| formula | space group | method | result |
|---|---|---|---|
| AgS4Sc2 | Fd-3m | r²SCAN | field gradient's asymmetry (S) 0.00; quadrupole coupling size (S) 8.03 MHz; highest NQR line (S) 4.01 MHz |
| TaIr4Al3 | P4/mmm | r²SCAN | field gradient's asymmetry (Ta) 0.00 |
| Au2F8Pb | I422 | r²SCAN | field gradient's asymmetry (Pb) 0.00; field gradient Vzz (F) 21.9 ×10²¹ V/m²; field gradient's asymmetry (F) 0.11 |
| CaNb3O12Sr4 | Im-3m | r²SCAN | field gradient's asymmetry (Nb) 0.00; quadrupole coupling size (Nb) 160 MHz; highest NQR line (Nb) 26.6 MHz |
| ordered Ba0.375Sr0.375Ca0.25 | Immm | r²SCAN | field gradient's asymmetry (Ca) 0.39 |
| BaBi12Ni4 | Im-3 | r2SCAN+rVV10 | field gradient's asymmetry (Bi) 0.65; quadrupole coupling size (Bi) 203 MHz; highest NQR line (Bi) 32.7 MHz |
| Sc4HfIr5 | P4/mmm | r²SCAN | field gradient's asymmetry (Hf) 0.00 |
| BaCa2MgNi | P4/mmm | r²SCAN | field gradient's asymmetry (Ba) 0.00; field gradient Vzz (Mg) -2.68 ×10²¹ V/m²; field gradient's asymmetry (Mg) 0.00 |